Calculated properties

Calculations on the (010) surface of LaTh2Ni (Pnma) with DFT (r2SCAN) (remark: on (010), C next to Th, H to La and Th) yield a final-state energy for CH₄ dissociation onto adjacent sites (r2SCAN) of -0.75 eV.